DFT results

Task: estimate the r2SCAN+rVV10 result for IrTe2Cl (Pca21).
Answer: total magnetic moment per formula unit 0.00 μB

Task: estimate the r2SCAN result for orthorhombic BaPb3V2O8 (Amm2, #38) (remark: another spin order may be lower).
Answer: total magnetic moment per formula unit 2.00 μB

Q: What does r2SCAN give for orthorhombic NbCuSi (Pnma, #62)?
A: The total magnetic moment per formula unit is 0.00 μB.

Q: What does AM05 give for cubic cesium hexachlororuthenate(IV) (Fm-3m, #225) (remark: other calculations of this phase find no net moment)?
A: The total magnetic moment per formula unit is 2.00 μB.

Task: estimate the r2SCAN result for orthorhombic GdMoC2 (Pnma, #62).
Answer: total magnetic moment per formula unit 0.00 μB

Task: estimate the r2SCAN result for orthorhombic SrPa2F11 (Ibam, #72).
Answer: total magnetic moment per formula unit 1.00 μB

Task: estimate the PBEsol+SOC result for cubic Fe6PtPd (Fm-3m, #225) (remark: another spin order may be lower).
Answer: total magnetic moment per formula unit 16.41 μB

Q: What does r2SCAN+D4 give for monoclinic SiH2S (P2_1/c, #14)?
A: The total magnetic moment per formula unit is 0.00 μB.

Q: What does PBE give for hexagonal GdMgPt (P-62m, #189)?
A: The total magnetic moment per formula unit is 0.00 μB.

Task: estimate the r2SCAN result for Na2CuHgF6 (P21/c).
Answer: total magnetic moment per formula unit 1.0 μB

Task: estimate the PBEsol result for orthorhombic MoSnO4 (Pmn2_1, #31).
Answer: total magnetic moment per formula unit 1.98 μB

Q: What does r2SCAN give for scandium aluminate perovskite?
A: The total magnetic moment per formula unit is 0.00 μB.